AgCuBi<sub>2</sub>O<sub>2</sub>S<sub>2</sub> [P-4m2]
functional: WC
electron band mass: 0.23 mₑ

Pd2HfGa [Fm-3m]
functional: PET-OMATPES (a learned potential that was trained on r²SCAN), at its own relaxed structure and not DFT's
ΔE<sub>f</sub>: -0.8 eV per atom

ZrTa14W [Cmmm]
functional: DFT-r2SCAN
computed E<sub>g</sub>^SOC: 0.00 eV

Na2Cu(OH)4 [Pna21]
functional: DFT-HSE06
computed smallest direct gap: 4.41 eV

BaCuSeF [P4/nmm], vacant Cu site
functional: DFT-HSE06
(-/0) charge transition level above the VBM: 0.10 eV
(-/0) charge transition level below the CBM: 2.45 eV

CsGaSe<sub>3</sub> [P2<sub>1</sub>/c], vacant Cs site
functional: r²SCAN+rVV10 with HSE06 band edges
remark: further charges may be stable
ZPL (e⁻ capture at q = 0): 2.08 eV
lattice relaxation energy for electron capture by the 0 charge state: 0.62 eV
average phonon energy for electron capture in charge state 0: 18 meV
lower limit of the Huang-Rhys parameter for electron capture at q = 0: 34.7
classical activation energy for non-radiative electron capture by a centre of charge 0: 0.86 eV
emission maximum assuming radiative electron capture by a center of charge 0: 1.46 eV

L12 PtAu<sub>3</sub>
functional: DFT-r2SCAN
V/N: 17 Å^3/atom

CsKCdH<sub>4</sub> [Cmcm]
functional: r²SCAN shifted to the HSE06 gap
refractive index along the a axis at 589 nm: 1.76
n<sub>b</sub>(589 nm): 1.77
refractive index along the c axis at 589 nm: 1.75

CaAg<sub>2</sub>Ge [P4/nmm]
functional: DFT-r2SCAN
interband absorption edge: 0.34 eV
plasmonic FOM (−Re ε/Im ε) at 633 nm: 0.02
solar energy absorption of an opaque layer: 44 %
VLT (10 nm film): 18 %
width of the hyperbolic region: 0.00 eV
mean imaginary part of the interband dielectric function from 800 to 2500 nm: 15

K<sub>2</sub>LiTa<sub>6</sub>O<sub>12</sub>(PO<sub>4</sub>)<sub>3</sub> [P1]
functional: DFT-r2SCAN
d<sub>NN</sub>(P–O): 1.53 angstrom
d<sub>NN</sub>(Ta–O): 1.86 angstrom
d<sub>NN</sub>(Li–O): 2.01 angstrom
d<sub>NN</sub>(K–O): 2.87 angstrom

BaSrMn<sub>2</sub>O<sub>6</sub> [P6<sub>3</sub>/mmc]
functional: r²SCAN+U
elastic modulus c<sub>11</sub>: 253 GPa
elastic modulus c<sub>12</sub>: 77.3 GPa
elastic modulus c<sub>13</sub>: 67.3 GPa
elastic modulus c<sub>33</sub>: 308 GPa
elastic modulus c<sub>44</sub>: 74.8 GPa

FeSc<sub>2</sub>TaS<sub>6</sub> [F222]
functional: r²SCAN+rVV10
magnetic moment: 0.0 μB per atom

CaYAuTe3 [P21/m]
functional: r²SCAN with spin–orbit coupling
spin splitting of the valence band: 0.00 meV
valence-band spin-splitting constant: 0.00 eV Å
conduction-electron spin splitting: 0.00 meV
conduction-band spin-splitting coefficient α: 0.00 eV Å

Ca6Au5Sn [Immm]
functional: DFT-r2SCAN
mean Ca Bader volume: 14.0 Å³
mean Au Bader volume: 34.0 Å³
mean Sn Bader volume: 37.5 Å³

BaBi<sub>2</sub>Se<sub>4</sub> [Cmcm], conduction electrons
functional: r²SCAN with spin–orbit coupling
remark: The undoped crystal's own electrons and holes change the coefficient by 10 μV/K or more up to 10¹⁸ per cm³ at 600 K and up to 10¹⁹ at 900 K, and the second set's often at heavier doping and lower temperature too. Those values hang on the gap, and on giving electrons and holes the same relaxation time. r2SCAN usually makes a gap too narrow. HSE06 gives these bands a gap of 0.38 eV
S at carrier concentration 1e+18 cm⁻³ and T = 300 K: -256 μV K⁻¹
S at carrier concentration 1e+19 cm⁻³ and T = 300 K: -105 μV K⁻¹
S at carrier concentration 1e+20 cm⁻³ and T = 300 K: -39 μV K⁻¹

CaPdAs [P-6m2]
functional: DFT-PBEsol
room-temperature resistivity: 21 μΩ cm

BaSnSb [P-6m2]
functional: r²SCAN+rVV10
antimony electric field gradient (V<sub>zz</sub>): -22.6 ×10²¹ V/m²
η<sub>Q</sub>(Sb): 0.00
unsigned quadrupole coupling constant (QCC) of Sb: 297 MHz
highest zero-field quadrupole resonance frequency of the Sb nuclei: 89.0 MHz

Sm(HSeO3)(SeO3)·2H2O [P212121]
functional: r²SCAN+rVV10
d<sub>NN</sub>(H–O): 0.97 angstrom
d<sub>NN</sub>(Se–O): 1.67 angstrom
d<sub>NN</sub>(Sm–O): 2.29 angstrom

NaScGaZr<sub>2</sub>N<sub>5</sub> [P3m1]
functional: AFQMC on cohesion (with the RPA's size correction)
AFQMC atomization energy per atom: 5.91 eV per atom
relative correlation contribution to the cohesive energy: 41 %

half-Heusler LiMgBi(111)
functional: DFT-r2SCAN
remark: may be polar
surface energy: 0.5 J m-2

Pa3Hg [P4/mmm]
functional: DFT-r2SCAN
Pa 6d contribution to N(E<sub>F</sub>) in states per eV per Pa atom: 0.57
Pa 5f contribution to N(E<sub>F</sub>) in states per eV per Pa atom: 1.48
Hg 5d contribution to N(E<sub>F</sub>) in states per eV per Hg atom: 0.052

Mg3BN3 [P63/mmc], N vacancy, site 2c at 1/3 2/3 0.25
functional: r²SCAN with HSE06 band edges
remark: further charges may be stable
number of unpaired electrons in the +2 charge state: 1
number of unpaired electrons in the +1 charge state: 0.00

RbNa2I3 [Immm]
functional: r²SCAN+rVV10
number of 4p electrons per rubidium atom in filled states: 6.0
DOS-weighted average of E − E<sub>VBM</sub> over occupied Rb 4p states: -9.93 eV
number of 5p electrons per iodine atom in filled states: 5.7
DOS-weighted average of E − E<sub>VBM</sub> over occupied I 5p states: -1.00 eV

C<sub>14</sub>H<sub>10</sub>CoN<sub>8</sub>O<sub>2</sub> [C2/m]
functional: r²SCAN+rVV10
n-type DOS effective mass: 11 mₑ
N<sub>c</sub> at 300 K: 9.3e+20 per cm³
energy of the next same-spin conduction band above the lowest conduction band: 0.78 eV
m*<sub>DOS</sub>,h: 13 mₑ
VB effective density of states at 300 K: 1.1e+21 per cm³
VB1–VB2 splitting in the spin channel of the VBM: 0.14 eV